- ReTiMoS6 (space group P3m1): rVV10 conventional cell volume 167.7 Å³, number of atoms in the cell 9
- sodium bismuth sulfide (NaBiS$_2$) (space group P4/mmm): MACE-MPA-0 (machine-learned potential) conventional cell volume (4 atoms) 93.73 Å³
- BaSrScNbO6 (space group R3): LAK conventional cell volume (hexagonal axes, 30 atoms) 422.5 Å³
- Sr$_3$Ag$_2$Ge$_4$ (space group C2/m): r2SCAN meta-GGA conventional cell volume 461.2 Å³, number of atoms in the cell 18
- Sr2HTeF (space group I-4m2): r2SCAN meta-GGA conventional cell volume 227.1 Å³, number of atoms in the cell 10
- Mg$_2$GaCrN$_4$ (space group Pmn2$_1$): r2SCAN meta-GGA conventional cell volume 187.7 Å³, number of atoms in the cell 16, volume per atom 11.73 Å³
- NaGdSe$_2$ (space group R$\bar{3}$m): MACE-MPA-0 (machine-learned potential) conventional cell volume (hexagonal axes, 12 atoms) 320.0 Å³, volume per atom 26.67 Å³
- HfZrF$_8$ (space group P$\bar{4}$): r2SCAN meta-GGA conventional cell volume 108.7 Å³, number of formula units Z 1
- Fe$_8$CuNi$_3$ (space group P$\bar{3}$m1): DFT (PBEsol) conventional cell volume (12 atoms) 132.7 Å³, volume per atom 11.06 Å³
- Cd$_2$HfZn$_3$ (space group P4/mmm): r2SCAN meta-GGA conventional cell volume (Z = 1) 105.9 Å³
- magnesium germanium nitride (MgGeN$_2$) (space group R$\bar{3}$m): PET-OMAD-S (machine-learned potential) conventional cell volume (hexagonal axes) 113.5 Å³, number of atoms in the cell 12
- Ni4Bi2Sb2As3P (space group P1): DFT (PBEsol) conventional cell volume 215.3 Å³, number of atoms in the cell 12